First-principles data

Q: What does r2SCAN give for rock salt CdO?
A: The gravimetric heat capacity (T = 300 K) is 0.353 J/g·K.